First-principles data

When NaLiSeO4 (space group F-43m, cubic) is calculated with DFT (r2SCAN), the volume of the unit cell (Z = 4) is 509.4 Å³.
When CsPbBiF6 (space group Ima2, orthorhombic) is calculated with DFT (r2SCAN), the cell volume V is 868.3 Å³ and the number of atoms in the cell is 36.
We ran DFT (PBEsol) on Mn2FeCo3Si6 (space group C2/m, monoclinic) and found that its cell volume is 248.6 Å³ and its number of formula units Z is 2.
We ran DFT (PBEsol) on MgCrRh2 (space group P4/mmm) and found that its conventional cell volume (Z = 1) is 55.51 Å³.